Computed values

- monoclinic RbKBr6 (P2/m, no. 10), gap: HSE06, wavelength: 589, thickness: 500: r²SCAN with spin-orbit coupling, by independent particles and with the shift to HSE06's gap, at long wavelengths zero-frequency IPA refractive index n(0) including spin–orbit interaction 1.97, Δn(ω→0) (IPA+SOC) 0.570